Simulation summary

r2SCAN predicts that LaF3 (P63/mmc) has a shear modulus μ of 35.0 GPa, a tensile modulus of 95.8 GPa, a Poisson coefficient of 0.37, a calculated density of 5.92 g/cm3, a modulus of hydrostatic compression of 122 GPa and a universal anisotropy index A^U of 1.5. As measured, LaF3 (P-3c1) has a shear modulus of 46 GPa, a Young's modulus of 120 GPa, a Poisson's ratio of 0.32, a density of 5.94 g/cm³ (given as specific gravity) and a bulk modulus of 100 GPa.

r2SCAN+U gives Ni5O2(OH)4F2 (P2/m) a shear modulus μ of 48 GPa and a tensile modulus of 124 GPa.

r2SCAN gives monoclinic Ba-In-Al compound Ba3In3Al (#12) a shear modulus μ of 14.4 GPa, a tensile modulus of 36.7 GPa, a Poisson coefficient of 0.27, a calculated density of 5.05 g/cm3, a modulus of hydrostatic compression of 26.6 GPa and a universal anisotropy index A^U of 1.5.

r2SCAN predicts that orthorhombic Sr-Mg-Pt-Al compound Sr2MgPt2Al (#72) has a shear modulus μ of 20.1 GPa, a tensile modulus of 53.5 GPa, a Poisson coefficient of 0.33, a calculated density of 7.10 g/cm3, a modulus of hydrostatic compression of 51.2 GPa and a universal anisotropy index A^U of 1.2.

r2SCAN predicts that tetragonal Cr-Rh compound CrRh4 (#87) has a shear modulus μ of 141 GPa, a tensile modulus of 353 GPa, a Poisson coefficient of 0.25, a calculated density of 11.3 g/cm3, a modulus of hydrostatic compression of 236 GPa and a universal anisotropy index A^U of 0.39.

r2SCAN gives orthorhombic zirconium monoboride (#62) a shear modulus μ of 144 GPa, a tensile modulus of 340 GPa, a Poisson coefficient of 0.18, a calculated density of 6.23 g/cm3, a modulus of hydrostatic compression of 176 GPa and a universal anisotropy index A^U of 0.17. When ZrB (NaCl type, Fm-3m) is measured, the density is 6.5 g/cm³.

r2SCAN predicts that Ru2FeSi (Fm-3m) has a shear modulus μ of 137 GPa and a tensile modulus of 352 GPa.

r2SCAN predicts that UO3 (I41/amd) has a shear modulus μ of 40 GPa and a tensile modulus of 103 GPa.

r2SCAN predicts that orthorhombic lithium silver vanadium oxide (LiAgVO4) (#74) has a shear modulus μ of 21 GPa and a tensile modulus of 60 GPa.

r2SCAN gives NaBaFe4As4 (Cmmm) a shear modulus μ of 27 GPa and a tensile modulus of 68 GPa.

r2SCAN predicts that triclinic Ba2As6O11 (#1) has a shear modulus μ of 18.1 GPa, a tensile modulus of 45.5 GPa, a Poisson coefficient of 0.26, a calculated density of 4.65 g/cm3, a modulus of hydrostatic compression of 26.2 GPa and a universal anisotropy index A^U of 1.6.

r2SCAN+U gives Li4Zn(AsO4)2 (P21/c) a shear modulus μ of 32 GPa and a tensile modulus of 81 GPa.

r2SCAN+U gives orthorhombic sodium ferrate (#63) a shear modulus μ of 20.0 GPa, a tensile modulus of 52.2 GPa, a Poisson coefficient of 0.31, a calculated density of 2.94 g/cm3, a modulus of hydrostatic compression of 44.0 GPa and a universal anisotropy index A^U of 1.5.

r2SCAN+U gives Sr2MnAlO6 (Fm-3m) a shear modulus μ of 111 GPa, a tensile modulus of 277 GPa, a Poisson coefficient of 0.24, a calculated density of 5.34 g/cm3, a modulus of hydrostatic compression of 180 GPa and a universal anisotropy index A^U of 0.05.

r2SCAN gives orthorhombic Ca-Ga-Al-Sn compound Ca3GaAlSn2 (#44) a shear modulus μ of 30.6 GPa, a tensile modulus of 74.9 GPa, a Poisson coefficient of 0.22, a calculated density of 3.89 g/cm3, a modulus of hydrostatic compression of 44.0 GPa and a universal anisotropy index A^U of 0.44.

r2SCAN+rVV10 gives hexagonal scandium antimonide (#194) a shear modulus μ of 43 GPa and a tensile modulus of 108 GPa.